a-SiO₂/largely crystalline HfO₂ stack with a dipole layer of 50% Ge/50% Mo oxide by r2SCAN (remark: a learned potential made the glass) -> threshold shift -0.362 V, added thickness 3.637 Å, energy per cation from its crystalline oxide 0.161 eV